DFT results

compound; symmetry; case; functional; remark; result
Ga2CrTe4; P-3m1; scheme: MBD-FI, parts: layers; HSE06 without dispersion (on r2SCAN+rVV10's structures); -; HSE06 interlayer binding energy without van der Waals correction -0.9 meV Å⁻²
spinel Y2CdSe4; -; -; r2SCAN+rVV10; -; "√⟨u²⟩ per Cartesian component for Y at 298 K 0.109 Å; √⟨u²⟩ per Cartesian component for Cd at 298 K 0.118 Å; √⟨u²⟩ per Cartesian component for Se at 298 K 0.108 Å"
I-42d MgSiAs2(101) on I-42d AgAlS2(101), fit 3; -; -; r2SCAN+rVV10; -; "work of separation (WoS) 1.12 J/m²; d_min across the interface 2.38 Å; dipole-induced energy shift at the interface -1.28 eV"
CaGeSiO5; C2/c; -; DFT (r2SCAN); -; second-order elastic constant C46 31.7 GPa
tin(II) monofluorophosphate (SnPO3F); P2_1/c; S on the F site; DD-RSH-CAM; -; "transition level ε(+/−) measured from the VBM 2.24 eV; transition level ε(+/−) measured down from the CBM 3.65 eV"
Ca2TiO4; Pnma; Cl on O's site, site 8d at 0.16 0.54 0.28, in the growth that favours it most; r2SCAN with HSE06 band edges; -; "defect formation energy of the +1 charge state for E_F at the valence band edge -2.57 eV; defect formation energy of the 0 charge state for E_F at the valence band edge 1.82 eV; defect formation energy of the -1 charge state for E_F at the valence band edge 7.19 eV"
MgGa2Se3Te; P1; P1-type order, 50% pairs of dissimilar atoms; DFT (r2SCAN); -; theoretical band-gap energy 2.17 eV
Fe3Co4Ni5; Pmm2; -; DFT (PBEsol); -; "a-axis lattice constant 3.485 Å; b lattice parameter 3.485 Å; lattice constant c 10.44 Å; crystallographic density D_x 9.130 g cm⁻³; mean distance to the closest neighbouring atom 2.451 Å; shortest Fe nearest-neighbour distance 2.443 Å"
YMgAlSe4; Imma; antisite Mg on the Y sublattice; r2SCAN+rVV10 with HSE06 band edges; further charges may be stable; "unpaired electron number in the q = 0 state 1; unpaired electron number in the q = -1 state 0.00"
SrCuScS3; Cmcm; electron carriers; r2SCAN + spin-orbit coupling; The undoped crystal's own electrons and holes change the coefficient by 10 μV/K or more up to 10¹⁸ per cm³ at 900 K, and the second set's often at heavier doping and lower temperature too. Those values hang on the gap, and on giving electrons and holes the same relaxation time. r2SCAN usually makes a gap too narrow; "thermopower at 300 K for a doping level of 1e+18 cm⁻³ -476 uV/K; thermopower at 300 K for a doping level of 1e+19 cm⁻³ -282 uV/K; thermopower at 300 K for a doping level of 1e+20 cm⁻³ -114 uV/K; thermopower at 300 K for a doping level of 1e+21 cm⁻³ -36 uV/K"
Cu3VO6; Cmc2_1; -; r2SCAN+U; -; magnetization M 0.00 μB per atom
Fe2As3Se; Pm; -; hybrid DFT (HSE06); -; theoretical band-gap energy 0.00 eV
Zn5TeSe4; I-4m2; V on Zn's site, site 4e at 0 0 0.19, in the growth that favours it most; r2SCAN with HSE06 band edges; -; "defect formation energy of the +2 charge state for E_F at the valence band edge 0.36 eV; defect formation energy of the +1 charge state for E_F at the valence band edge 0.11 eV; defect formation energy of the 0 charge state for E_F at the valence band edge 1.17 eV; defect formation energy of the -1 charge state for E_F at the valence band edge 3.66 eV"
Sc3MgO; Cmcm; -; DFT (r2SCAN); -; volume per atom 18.4 Å³/atom
Mo5Si3 on GaSb(001); -; -; DFT (r2SCAN); -; interface energy 1.67 J/m²
orthorhombic silicon phosphide; Cmc2_1; 300 K; r2SCAN+rVV10; -; "median heat-carrier speed in the most thermally conductive direction 3.4 km s⁻¹; median lifetime of heat-carrying phonons along the direction of highest thermal conductivity 37 ps"
A15 Nb3Sn; Pm-3n; Fe substituting for Sn, 1 in 8; DFT (PBEsol); -; "electronic DOS in a window of about ±0.4 eV centered on the Fermi energy 1.082 states/eV per atom; total spin magnetic moment of the cell 0.062 μB; degree of spin polarisation around E_F 4.66 %"
Ba2SrInO; P4/mmm; -; r2SCAN+rVV10; -; "plasma frequency 2.02 eV; Fermi-surface rms average of v_F 3.71 ×10⁵ m/s; ρ·λ 46.6 ×10⁻¹⁶ Ω m²; minimum plasma frequency 1.87 eV; largest principal plasma frequency 2.30 eV; ρλ along the most favorable axis 36.0 ×10⁻¹⁶ Ω m²"
BaPtGa; P2_13; -; DFT (r2SCAN); -; "G 12 GPa; Young's modulus (Y) 35 GPa"
Pb15TiO17; Pmm2; -; DFT (r2SCAN); -; r2SCAN electronic dielectric constant 6.09
CuInZrTeSe2; Cmcm; -; hybrid DFT (HSE06); -; "theoretical direct band gap 0.45 eV; bandgap calculated with spin–orbit coupling (SOC) 0.20 eV; theoretical minimum direct band gap with spin-orbit coupling 0.35 eV"
Li2Mg3Ge2Te6; R-3m; -; r2SCAN+rVV10; -; "G 23 GPa; Young's modulus (Y) 59 GPa"
Sc2MgSi2; P4/mbm; -; DFT (r2SCAN); -; "magnitude of C_Q(Mg) 0.236 MHz; highest pure quadrupole resonance frequency of magnesium 0.071 MHz; principal component of the electric field gradient at the silicon site -2.14 ×10²¹ V/m²; silicon electric field gradient (EFG) asymmetry parameter 0.97"
La2SnS5; Pbam; La vacancy; r2SCAN with HSE06 band edges; -; "transition level ε(+/−) measured from the VBM 0.25 eV; transition level ε(+/−) measured down from the CBM 0.35 eV"
BaTl2Se2O8; R-3m; +5.4% shear strain between [0001] and [11-20]; DFT (PBEsol); doubtful; harmonic mean of the directional hole effective masses 1.992 m_0
YMgGaGe2; P3m1; -; DFT (r2SCAN); -; "unscreened Drude ħω_p 1.77 eV; minimum unscreened plasma energy over polarizations 1.65 eV; energy of the lowest-lying plasmon 14.75 eV; total solar absorptance of an opaque surface 50 %; visible light transmission (VLT) through a 10 nm film 23 %; hyperbolic window width 0.00 eV"
AgCdInS3; Cm; interstitial H atom, at the allowed chemical potentials that minimize its formation energy; r2SCAN+rVV10 with HSE06 band edges; -; "defect formation energy of the +1 charge state for E_F at the valence band edge 0.34 eV; defect formation energy of the 0 charge state for E_F at the valence band edge 1.57 eV; defect formation energy of the -1 charge state for E_F at the valence band edge 3.13 eV"
BaAl2Si2; I4/mmm; -; hybrid DFT (HSE06); -; theoretical band-gap energy 0.00 eV
ordered Bi2Te1.5Se1.5; R3m; p-type transport; r2SCAN + spin-orbit coupling; The undoped crystal's own electrons and holes change the coefficient by 10 μV/K or more up to 10¹⁹ per cm³ at 300 K, up to 10²⁰ at 600 K and up to 10²⁰ at 900 K, and the second set's often at heavier doping and lower temperature too. Those values hang on the gap, and on giving electrons and holes the same relaxation time. r2SCAN usually makes a gap too narrow. HSE06 gives these bands a gap of 0.17 eV; "thermopower at 900 K for a doping level of 1e+20 cm⁻³ 151 uV/K; thermopower at 900 K for a doping level of 1e+21 cm⁻³ 101 uV/K"
Zn3GeS4; Pmm2; -; DFT (PBEsol); -; ΔE_f -0.57 eV atom⁻¹
La2CuAlS5; Cmc2_1; -; r2SCAN + spin-orbit coupling; -; "energy separation of the spin-split valence bands 9 meV; valence-band spin-splitting constant 0.11 eV Å; conduction band spin-splitting energy 0.00 meV"
Ac2GeI2; P-3m1; -; r2SCAN+rVV10 shifted to the HSE06 gap; -; "RI at 589 nm (polarization ⊥ c) 2.16; refractive index along the c axis at 589 nm 3.03"